First-principles data

| crystal | symmetry | functional | result |
|---|---|---|---|
| A15 V<sub>3</sub>Au | Pm-3n | r²SCAN | V phonon band center 200 cm⁻¹; Au phonon band center 117 cm⁻¹ |
| CsSbO(OH)<sub>4</sub> | P-1 | r²SCAN | Cs phonon band center 63 cm⁻¹; Sb phonon band center 225 cm⁻¹; O phonon band center 420 cm⁻¹; H phonon band center 1662 cm⁻¹ |
| A15 V3Si | Pm-3n | r²SCAN | V phonon band center 210 cm⁻¹; Si phonon band center 315 cm⁻¹ |
| Ca<sub>2</sub>Ag<sub>3</sub>TaO<sub>6</sub> | C2/m | r²SCAN | Ag phonon band center 104 cm⁻¹; Ca phonon band center 235 cm⁻¹; Ta phonon band center 163 cm⁻¹; O phonon band center 432 cm⁻¹ |
| Sc4RuAl3 | P4/mmm | r²SCAN | Sc phonon band center 212 cm⁻¹; Ru phonon band center 149 cm⁻¹; Al phonon band center 243 cm⁻¹ |
| Mg<sub>2</sub>PN<sub>3</sub> | Cmc2<sub>1</sub> | r²SCAN | Mg phonon band center 328 cm⁻¹; P phonon band center 568 cm⁻¹; N phonon band center 610 cm⁻¹ |
| Ba10TiRu4O20 | Fmm2 | r²SCAN | phonon band centre 261 cm⁻¹; Debye temperature Θ<sub>D</sub> based on the mean phonon frequency ⟨ω⟩ 501 K; largest gap in the phonon spectrum 0 cm⁻¹; zero-point energy 48.6 meV/atom; gravimetric heat capacity at constant volume (298 K) 0.348 J g⁻¹ K⁻¹ |
| NaDyPd<sub>6</sub>O<sub>8</sub> | Pm-3 | r²SCAN | phonon band centre 323 cm⁻¹; Debye temperature Θ<sub>D</sub> based on the mean phonon frequency ⟨ω⟩ 619 K; largest gap in the phonon spectrum 99 cm⁻¹; zero-point energy 60.0 meV/atom; gravimetric heat capacity at constant volume (298 K) 0.334 J g⁻¹ K⁻¹ |
| BaCrSn<sub>2</sub>F<sub>8</sub> | P-1 | r2SCAN+U+rVV10 | Ba phonon band center 103 cm⁻¹; Cr phonon band center 232 cm⁻¹; Sn phonon band center 121 cm⁻¹; F phonon band center 251 cm⁻¹ |
| TmWO4Cl | P-1 | r²SCAN | Tm phonon band center 129 cm⁻¹; W phonon band center 207 cm⁻¹; O phonon band center 459 cm⁻¹; Cl phonon band center 170 cm⁻¹ |
| Na<sub>2</sub>MnCr<sub>2</sub>Se<sub>6</sub> | C2/m | r²SCAN | Na phonon band center 141 cm⁻¹; Mn phonon band center 215 cm⁻¹; Cr phonon band center 220 cm⁻¹; Se phonon band center 145 cm⁻¹ |
| ZrW<sub>2</sub>O<sub>8</sub> | Pmn2<sub>1</sub> | r²SCAN | Zr phonon band center 226 cm⁻¹; W phonon band center 202 cm⁻¹; O phonon band center 445 cm⁻¹ |
| InTeI | P21/c | r2SCAN+rVV10 | In phonon band center 116 cm⁻¹; Te phonon band center 106 cm⁻¹; I phonon band center 66 cm⁻¹ |
| NH<sub>4</sub>In(C<sub>2</sub>O<sub>4</sub>)<sub>2</sub>·2H<sub>2</sub>O | P6<sub>2</sub>22 | r2SCAN+rVV10 | N phonon band center 614 cm⁻¹; H phonon band center 1715 cm⁻¹; In phonon band center 164 cm⁻¹; C phonon band center 974 cm⁻¹; O phonon band center 484 cm⁻¹ |
| CuCr<sub>3</sub>O<sub>8</sub> | C2/m | r2SCAN+U | Cu phonon band center 142 cm⁻¹; Cr phonon band center 384 cm⁻¹; O phonon band center 444 cm⁻¹ |
| Zn<sub>2</sub>TeO<sub>5</sub> | C2/c | r²SCAN | Zn phonon band center 169 cm⁻¹; Te phonon band center 255 cm⁻¹; O phonon band center 457 cm⁻¹ |
| PdCrSbO<sub>6</sub> | P4<sub>2</sub>nm | r2SCAN+U | Pd phonon band center 274 cm⁻¹; Cr phonon band center 315 cm⁻¹; Sb phonon band center 236 cm⁻¹; O phonon band center 486 cm⁻¹ |
| pyrite CoS<sub>2</sub> | - | r²SCAN | Co phonon band center 209 cm⁻¹; S phonon band center 294 cm⁻¹ |
| Na<sub>3</sub>VO<sub>3</sub>S | R3c | r²SCAN | Na phonon band center 173 cm⁻¹; V phonon band center 395 cm⁻¹; O phonon band center 413 cm⁻¹; S phonon band center 216 cm⁻¹ |
| KLi<sub>2</sub>(OH)<sub>3</sub> | P2<sub>1</sub>/m | r2SCAN+rVV10 | K phonon band center 118 cm⁻¹; Li phonon band center 468 cm⁻¹; O phonon band center 342 cm⁻¹; H phonon band center 1680 cm⁻¹ |
| Sr<sub>2</sub>YGaS<sub>5</sub> | Cmc2<sub>1</sub> | r²SCAN | Sr phonon band center 109 cm⁻¹; Y phonon band center 152 cm⁻¹; Ga phonon band center 175 cm⁻¹; S phonon band center 227 cm⁻¹ |
| Ga2TeSe2 | I41md | r2SCAN+rVV10 | Ga phonon band center 173 cm⁻¹; Te phonon band center 92 cm⁻¹; Se phonon band center 157 cm⁻¹ |
| AmOBr | P4/nmm | r2SCAN+rVV10 | phonon band centre 191 cm⁻¹; Debye temperature Θ<sub>D</sub> based on the mean phonon frequency ⟨ω⟩ 366 K; largest gap in the phonon spectrum 118 cm⁻¹; zero-point energy 35.5 meV/atom; gravimetric heat capacity at constant volume (298 K) 0.200 J g⁻¹ K⁻¹ |
| Sr<sub>4</sub>MgFe<sub>2</sub>O<sub>6</sub>S<sub>2</sub> | P-4m2 | r²SCAN | Sr phonon band center 139 cm⁻¹; Mg phonon band center 256 cm⁻¹; Fe phonon band center 265 cm⁻¹; O phonon band center 372 cm⁻¹; S phonon band center 207 cm⁻¹ |
| RbZrS2F | P21/m | r2SCAN+rVV10 | Rb phonon band center 83 cm⁻¹; Zr phonon band center 173 cm⁻¹; S phonon band center 236 cm⁻¹; F phonon band center 258 cm⁻¹ |
| Tl<sub>2</sub>Ni<sub>3</sub>Se<sub>4</sub> | Fmmm | r²SCAN | Tl phonon band center 33 cm⁻¹; Ni phonon band center 184 cm⁻¹; Se phonon band center 149 cm⁻¹ |
| inverse spinel Mg<sub>2</sub>SnO<sub>4</sub> | Imma | r²SCAN | Mg phonon band center 335 cm⁻¹; Sn phonon band center 216 cm⁻¹; O phonon band center 459 cm⁻¹ |
| NaLi<sub>3</sub>(NH<sub>2</sub>)<sub>4</sub> | I-4 | r²SCAN | Na phonon band center 177 cm⁻¹; Li phonon band center 403 cm⁻¹; N phonon band center 430 cm⁻¹; H phonon band center 1559 cm⁻¹ |
| ZrGe<sub>2</sub> | Cmcm | r²SCAN | Zr phonon band center 174 cm⁻¹; Ge phonon band center 166 cm⁻¹ |
| MgIn<sub>2</sub>N<sub>2</sub> | R-3m | r²SCAN | Mg phonon band center 247 cm⁻¹; In phonon band center 150 cm⁻¹; N phonon band center 445 cm⁻¹ |
| CdIn<sub>4</sub>Sb<sub>4</sub>Se | R3m | r2SCAN+rVV10 | phonon band centre 118 cm⁻¹; Debye temperature Θ<sub>D</sub> based on the mean phonon frequency ⟨ω⟩ 226 K; zero-point energy 21.9 meV/atom; gravimetric heat capacity at constant volume (298 K) 0.212 J g⁻¹ K⁻¹ |
| Rb2ZrF6 | P-3m1 | r²SCAN | Rb phonon band center 77 cm⁻¹; Zr phonon band center 235 cm⁻¹; F phonon band center 252 cm⁻¹ |